Computed values

Crystal & Space group & Functional & Result & measured \\
\hline
CaYbF4 & P4/nmm & r2SCAN & density 5.79 g/cm³; formation energy with respect to competing phases 2 meV atom⁻¹; E$_{coh}$ 5.40 eV per atom & - \\
Tl$_3$Ni$_2$MnCl$_9$ & R$\bar{3}$m & r2SCAN+U+rVV10 & density 5.16 g/cm³; formation energy with respect to competing phases 18 meV atom⁻¹ & - \\
Be3As2 & Ia-3 & r2SCAN+rVV10 & density 3.97 g/cm³; formation energy with respect to competing phases 28 meV atom⁻¹; E$_{coh}$ 3.70 eV per atom & - \\
YScPt$_2$ & P4/mmm & r2SCAN & density 11.23 g/cm³; formation energy with respect to competing phases 57 meV atom⁻¹; E$_{coh}$ 6.15 eV per atom; density of states at the Fermi level 0.52 per eV per atom & - \\
AgInS$_2$ (AIS) & R$\bar{3}$m & r2SCAN & density 5.97 g/cm³; formation energy with respect to competing phases 47 meV atom⁻¹ & AgInS2 (chalcopyrite, I-42d): density 5 g/cm³ (low-temperature form) \\
ThPt & Cmcm & r2SCAN+rVV10 & density 14.56 g/cm³; formation energy with respect to competing phases -128 meV atom⁻¹; E$_{coh}$ 7.55 eV per atom; density of states at the Fermi level 0.60 per eV per atom & - \\
TlBaLaCuO$_5$ & C2 & r2SCAN & density 7.70 g/cm³; E$_{coh}$ 5.00 eV per atom & - \\
orthorhombic GdTiO$_3$ & - & r2SCAN & density 7.16 g/cm³; formation energy with respect to competing phases 2 meV atom⁻¹; E$_{coh}$ 6.94 eV per atom & - \\
YbCu$_5$ & P6/mmm & BEEF-vdW & density 8.66 g/cm³; density of states at the Fermi level 0.61 per eV per atom & - \\
SrGaN & P4/nmm & rev-vdW-DF2 & density 5.08 g/cm³; formation energy with respect to competing phases -26 meV atom⁻¹; density of states at the Fermi level 0.17 per eV per atom & - \\
KAlTe2 & I4/mcm & r2SCAN+rVV10 & density 4.21 g/cm³; formation energy with respect to competing phases -84 meV atom⁻¹; E$_{coh}$ 3.37 eV per atom & - \\
Mg$_5$Ni$_2$O$_8$ & P$\bar{1}$ & r2SCAN+U & density 4.25 g/cm³; formation energy with respect to competing phases 48 meV atom⁻¹ & - \\